SmKO2 in #166; HSE06, without spin-orbit coupling (remark: 4f levels left out); calculated band gap in the cell: 5.28 eV